Computed values

At the r2SCAN level, BaAu2Ga2 (I4/mmm) shows a wavenumber of the lowest-lying optical phonon at the Brillouin zone centre (negative if imaginary) of 57.27 cm⁻¹.